Computed values

[r2SCAN+rVV10] cubic LiBiSe2 (lithium bismuth selenide) (Fd-3m): crystal density = 6.50 g/cm3, energy relative to competing phases = -20 meV atom⁻¹, cohesive energy = 3.22 eV per atom
[r²SCAN] tetragonal intermetallic ZrIn2 (I41/amd): crystal density = 8.02 g/cm3, energy relative to competing phases = -13 meV atom⁻¹, cohesive energy = 3.90 eV per atom, density of states at the Fermi energy = 0.32 per eV per atom
[r2SCAN+rVV10] monoclinic C12H8CuN10 (P21/c): crystal density = 1.74 g/cm3
[r²SCAN] tetragonal Zn5SeS4 (I-4m2): crystal density = 4.39 g/cm3, energy relative to competing phases = 6 meV atom⁻¹, cohesive energy = 3.11 eV per atom
[r²SCAN] hexagonal Mg3B6C (P6/m): crystal density = 2.61 g/cm3, cohesive energy = 5.03 eV per atom, density of states at the Fermi energy = 0.237 per eV per atom
[r2SCAN+rVV10] monoclinic Cd3Se2S (Cc): crystal density = 5.36 g/cm3, energy relative to competing phases = 3 meV atom⁻¹, cohesive energy = 2.82 eV per atom
[r²SCAN] YAsS (Pnma): crystal density = 5.13 g/cm3, cohesive energy = 5.01 eV per atom
[r2SCAN+rVV10] orthorhombic Nb4P3N (Imm2): crystal density = 6.83 g/cm3, energy relative to competing phases = 117 meV atom⁻¹, cohesive energy = 6.40 eV per atom, density of states at the Fermi energy = 0.46 per eV per atom
[r²SCAN] amorphous Ni66W34 (remark: a learned potential made the glass; some cells are partly ordered): volumetric mass density = 13.6 g/cm3
[r2SCAN+rVV10] hexagonal Sc3Si5 (scandium silicide) (P-62m): crystal density = 3.44 g/cm3, cohesive energy = 5.24 eV per atom, density of states at the Fermi energy = 0.401 per eV per atom
[r2SCAN+U] orthorhombic Cu2O3 (copper oxide) (Fdd2): crystal density = 5.89 g/cm3, energy relative to competing phases = 167 meV atom⁻¹
[a learned potential] a-Si0.53Y0.37Sc0.1O1.4N0.25: density (d) = 3.727 g/cm3, number density n = 75.955 atoms/nm³, average coordination number of the cations = 5.156